C4H16Cl6N2Ti (space group Pnnm) was studied in r2SCAN+rVV10, where its formation energy relative to the convex hull equals 60 meV/atom, its cohesive energy of the solid equals 3.78 eV per atom and its density equals 1.67 g/cm^3.

Within r²SCAN, the sodium scandium neptunium oxide NaScNp2O8 (space group Cmmm) is found to have a formation energy relative to the convex hull of 42 meV/atom, a cohesive energy of the solid of 6.12 eV per atom, a density of 6.96 g/cm^3 and a spin-orbit-corrected formation energy per atom of -3.111 eV per atom.

the cesium rubidium potassium chloride Cs3RbK2Cl6 (space group C2/m) was studied in r2SCAN+rVV10, where its formation energy relative to the convex hull equals 30 meV/atom, its cohesive energy of the solid equals 3.36 eV per atom and its density equals 2.95 g/cm^3.

IrF4 (iridium(IV) fluoride) (space group Fdd2) was studied in r²SCAN, where its formation energy relative to the convex hull equals 0.0 meV/atom, its cohesive energy of the solid equals 3.71 eV per atom, its density equals 6.96 g/cm^3, its spin-orbit-corrected formation energy per atom equals -1.618 eV per atom and its E_coh (SOC) equals 3.60 eV per atom.

Cu2Sc2Ge4O13 (space group P21/m) was studied in r²SCAN, where its formation energy relative to the convex hull equals 16 meV/atom, its cohesive energy of the solid equals 5.35 eV per atom and its density equals 4.51 g/cm^3.

Rb3Sr2TaO6 (space group C2/m) was studied in r²SCAN, where its formation energy relative to the convex hull equals 21 meV/atom, its cohesive energy of the solid equals 5.15 eV per atom, its density equals 5.63 g/cm^3 and its spin-orbit-corrected formation energy per atom equals -2.580 eV per atom.

Within r2SCAN+U, the potassium barium uranium fluoride K2BaUF8 (space group I-4m2) is found to have a formation energy relative to the convex hull of 11 meV/atom and a density of 4.73 g/cm^3.

Within r²SCAN, the barium titanium vanadium oxide BaTiV2O8 (space group P-3m1) is found to have a formation energy relative to the convex hull of 0.0 meV/atom, a cohesive energy of the solid of 6.21 eV per atom and a density of 3.69 g/cm^3.

Within r²SCAN, the strontium aluminum tantalum oxide Sr4AlTaO8 (space group Cmmm) is found to have a formation energy relative to the convex hull of 0.0 meV/atom, a cohesive energy of the solid of 6.23 eV per atom, a density of 6.02 g/cm^3 and a spin-orbit-corrected formation energy per atom of -3.264 eV per atom.

Within r2SCAN+rVV10, the rubidium terbium zinc telluride RbTbZnTe3 (space group Cmcm) (remark: 4f levels left out) is found to have a formation energy relative to the convex hull of 0.0 meV/atom, a density of 5.66 g/cm^3 and a spin-orbit-corrected formation energy per atom of -1.272 eV per atom.

C2H7N4NaO2 (space group Pnma) was studied in r2SCAN+rVV10, where its formation energy relative to the convex hull equals 155 meV/atom, its cohesive energy of the solid equals 4.12 eV per atom and its density equals 1.70 g/cm^3.

the calcium yttrium silver sulfide Ca2YAgS4 (space group P2/m) was studied in r²SCAN, where its formation energy relative to the convex hull equals 47 meV/atom, its cohesive energy of the solid equals 4.84 eV per atom and its density equals 3.78 g/cm^3.

Within r2SCAN+U+rVV10, KAgVBr6 (space group C2) is found to have a formation energy relative to the convex hull of 56 meV/atom and a density of 4.00 g/cm^3.

Tl2Ba2Ca3Cu4O12 (space group I4/mmm) was studied in r2SCAN+U, where its formation energy relative to the convex hull equals 5 meV/atom, its density equals 6.56 g/cm^3 and its spin-orbit-corrected formation energy per atom equals -1.864 eV per atom.

Within r2SCAN+rVV10, the lithium mercury antimonide Li4HgSb2 (space group R-3m) is found to have a formation energy relative to the convex hull of 68 meV/atom, a cohesive energy of the solid of 2.33 eV per atom, a density of 4.38 g/cm^3 and a spin-orbit-corrected formation energy per atom of -0.501 eV per atom.

Within r2SCAN+rVV10, CH2N5Rb (space group Pnma) is found to have a formation energy relative to the convex hull of 85 meV/atom, a cohesive energy of the solid of 4.35 eV per atom and a density of 2.57 g/cm^3.

the radium scandium fluoride RaSc2F8 (space group C2/m) was studied in r²SCAN, where its formation energy relative to the convex hull equals 11 meV/atom, its cohesive energy of the solid equals 5.72 eV per atom, its density equals 5.56 g/cm^3 and its spin-orbit-corrected formation energy per atom equals -4.217 eV per atom.

Within r2SCAN+rVV10, AgCuSe (space group Cm) is found to have a formation energy relative to the convex hull of 64 meV/atom, a cohesive energy of the solid of 3.41 eV per atom and a density of 6.90 g/cm^3. Experimentally, AgCuSe (orthorhombic) has a density of 7.909 g/cm³ (293 K, phase coexisting with Cu2Se in Ag0.4Cu1.6Se crystal, X-ray diffraction).

Within r2SCAN+rVV10, the rubidium lanthanum cerium selenide Rb4La3CeSe8 (space group R-3m) is found to have a formation energy relative to the convex hull of 0.0 meV/atom, a cohesive energy of the solid of 4.69 eV per atom and a density of 4.75 g/cm^3.

Within r²SCAN, Pb8O13As2 (space group C2/m) is found to have a formation energy relative to the convex hull of 0.0 meV/atom, a cohesive energy of the solid of 4.22 eV per atom, a density of 8.04 g/cm^3 and a spin-orbit-corrected formation energy per atom of -1.289 eV per atom.

Within r²SCAN, GaTaO4 (gallium orthotantalate) (space group C2/m) is found to have a formation energy relative to the convex hull of 58 meV/atom, a cohesive energy of the solid of 6.32 eV per atom, a density of 6.98 g/cm^3 and a spin-orbit-corrected formation energy per atom of -2.626 eV per atom.

the magnesium telluride Mg2Te3 (space group C2/c) was studied in r2SCAN+rVV10, where its formation energy relative to the convex hull equals 84 meV/atom, its cohesive energy of the solid equals 2.99 eV per atom, its density equals 4.96 g/cm^3 and its spin-orbit-corrected formation energy per atom equals -0.749 eV per atom.

Within r2SCAN+U, Li4Fe3AlO8 (space group R-3m) is found to have a formation energy relative to the convex hull of 34 meV/atom and a density of 4.10 g/cm^3.

the potassium plutonium vanadium oxide KPuV2O8 (space group C2/m) was studied in r2SCAN+U, where its formation energy relative to the convex hull equals 51 meV/atom and its density equals 4.07 g/cm^3.

Within r2SCAN+rVV10, KLi2OsBr8 (space group P-1) is found to have a formation energy relative to the convex hull of 73 meV/atom, a cohesive energy of the solid of 3.01 eV per atom, a density of 4.15 g/cm^3 and a spin-orbit-corrected formation energy per atom of -0.958 eV per atom.

AgIn3P2Se2 (space group P-4m2) was studied in r2SCAN+rVV10, where its formation energy relative to the convex hull equals 12 meV/atom, its cohesive energy of the solid equals 3.37 eV per atom and its density equals 5.26 g/cm^3.

the iron hafnium fluoride FeHfF6 (space group Immm) was studied in r2SCAN+U, where its formation energy relative to the convex hull equals 17 meV/atom, its density equals 4.30 g/cm^3 and its spin-orbit-corrected formation energy per atom equals -3.490 eV per atom.

the rubidium cobalt oxide Rb3CoO4 (space group Imm2) was studied in r2SCAN+U, where its formation energy relative to the convex hull equals 101 meV/atom and its density equals 3.92 g/cm^3.

Within r2SCAN+rVV10, Cs2Br3Cl6 (space group C2/c) is found to have a formation energy relative to the convex hull of 72 meV/atom, a cohesive energy of the solid of 2.21 eV per atom and a density of 3.28 g/cm^3.

Within r2SCAN+U+rVV10, the rubidium thallium tungsten bromide RbTlWBr6 (space group P-31c) is found to have a formation energy relative to the convex hull of 97 meV/atom and a density of 4.78 g/cm^3.

linarite (PbCuSO6H2) was studied in r2SCAN+U+rVV10, where its formation energy relative to the convex hull equals 0.0 meV/atom, its density equals 5.44 g/cm^3 and its spin-orbit-corrected formation energy per atom equals -1.329 eV per atom. Measurements on it find a density of 5.3 g/cm³ (linarite, specific gravity).

the lithium actinium uranium fluoride Li2AcUF8 (space group I-4) was studied in r2SCAN+U, where its formation energy relative to the convex hull equals 62 meV/atom and its density equals 6.16 g/cm^3.